First-principles data

Task: estimate the PBE+D3(BJ) result for a sheet of WMoSe2Te2 [Pm] (1 layer).
Answer: energy of cleavage 0.5 J m⁻²

Task: estimate the GGA-PBEsol result for tetragonal VZrTi2N4 [No. 123].
Answer: softest optical mode frequency at q = 0 (negative if unstable) 143.9 cm⁻¹

Q: What does r²SCAN give for tetragonal LuZnSi [No. 119]?
A: The modulus of rigidity is 61 GPa and the Young modulus is 152 GPa.

Q: What does r²SCAN give for rhombohedral SrCdSn2O6 [No. 146]?
A: The volumetric mass density is 6.89 g/cm³, the E_compound − E_competing phases is 37 meV/atom and the cohesive energy of the solid is 4.67 eV/atom.

Q: What does r²SCAN give for orthorhombic Ba2ScGaS5 [No. 46]?
A: The E_form is -2.0 eV/atom.

Q: What does HSE06@PBE give for 3C-carborundum [No. 216] (+2.4% uniaxial strain along [110])?
A: The calculated minimum direct energy gap is 5.544 eV.
Measurements on unstrained SiC (3C, F-43m) find a smallest direct gap of 6.0 eV (298 K).

Q: What does r2SCAN+rVV10 give for monoclinic TlBi2BS5 [No. 11]?
A: The net magnetization is 0.0 μB per atom.

Q: What does r2SCAN+rVV10 give for orthorhombic CsCuThTe3 [No. 63]?
A: The calculated direct gap Eg^dir is 1.40 eV.

Task: estimate the r²SCAN result for monoclinic NaNi2O4 [No. 12] (no spin).
Answer: volumetric mass density 4.50 g/cm³, cohesive energy of the solid 4.31 eV/atom and electronic DOS g(EF) 0.902 per eV per atom

Task: estimate the GGA-PBEsol result for orthorhombic Y2SbTe5 [No. 38] (wavelength: 800, thickness: 10).
Answer: lowest plasma energy ħω_p over all polarisations 1.04 eV, median-to-maximum ratio of the plasma frequencies along the three principal axes 0.95, reflectivity R(λ = 800 nm) 62 %, plasmonic quality factor −ε1/ε2 at 800 nm 0.79, CIELAB L* 72 and CIELAB a* 6

Q: What does r2SCAN+rVV10 give for CsLiCl2 [P-4m2]?
A: The cell volume per atom is 27 Å3/atom.

Task: estimate the r2SCAN+U+rVV10 result for cubic Cs2HgMnCl6 [No. 225].
Answer: cell volume per atom 28 Å3/atom